At the r2SCAN+rVV10 level, tetragonal Zr3GeO8(101)/face-centered cubic Pt(111) (remark: this method missed its lab check) shows a normal component of the film's electronic dielectric tensor of 4.86.

According to r2SCAN+rVV10, β-Si3N4/Si(111) (remark: not checked against measurements) has a normal component of the film's electronic dielectric tensor of 4.10.